Simulation summary

compound  space group  functional  result
Sc2Sb2SeTe5  #6  PBE+D3(BJ)  unit cell volume 290.5 Å³; number of formula units Z 1
WRe3C2  P3m1  DFT-r2SCAN  unit cell volume (6 atoms) 70.44 Å³
Heusler SnPd2Ho  -  DFT-r2SCAN  unit cell volume 302.9 Å³; number of formula units Z 4; volume per atom 18.93 Å³
CaZr4P5  R-3m  DFT-r2SCAN  unit cell volume (hexagonal axes, Z = 3) 585.9 Å³; volume per atom 19.53 Å³
Co4GeSi  #156  DFT-r2SCAN  unit cell volume (6 atoms) 66.00 Å³
In2SSeTe  Cm  DFT (LDA)  unit cell volume (10 atoms) 289.6 Å³
BiAgS2  #129  DFT-r2SCAN  unit cell volume (8 atoms) 197.4 Å³; volume per atom 24.68 Å³
Ba2SeH2  #139  WC  unit cell volume (10 atoms) 233.8 Å³
Ag5V2O6  #162  PBE+U  unit cell volume 171.6 Å³; number of formula units Z 1
Cu7Gd2  #63  DFT-PBE  unit cell volume (36 atoms) 566.6 Å³
Hf2CaBaO6  #44  DFT-PBE  unit cell volume 279.8 Å³; number of formula units Z 2
CuAuY  #107  PET-OMAD-S (machine-learned potential)  unit cell volume 112.1 Å³; number of atoms in the cell 6